DFT results

WRh3 (P63/mmc) was studied in r²SCAN, where its bulk resistivity at room temperature equals 22 uOhm cm.
MgScAuPt (P4mm, No. 99) (cell parameters taken from MgScIrPt) was studied in PBEsol, where its bulk resistivity at room temperature equals 12 uOhm cm.
Ba3Al2Ge2 (Immm, No. 71) was studied in r²SCAN, where its bulk resistivity at room temperature equals 100 uOhm cm.
Ag2Cu3 (C2/m, No. 12) was studied in PBEsol, where its bulk resistivity at room temperature equals 2 uOhm cm.
Within PBEsol, NbVWSi6 (Fmm2) is found to have a bulk resistivity at room temperature of 14 uOhm cm.
Within PBEsol, face-centered cubic Pd (+0.8% strain applied along the [111] axis) is found to have a bulk resistivity at room temperature of 8 uOhm cm. As measured, unstrained Pd (Fm-3m) has a resistivity of 10.7 μΩ cm (293 K).
La3NiPt2In3 (P-62m, No. 189) was studied in r²SCAN, where its bulk resistivity at room temperature equals 78 uOhm cm.